formula  space group  theory  remark  enthalpy of mixing ΔH_mix from the P4/mmm end members NiPtAl4 and NiPtSi4 [meV/atom]
nickel platinum aluminum silicide Ni2Pt2Al5Si3  Fmm2  OFR2  doubtful: it includes the strain energy of another functional's geometry  -85.30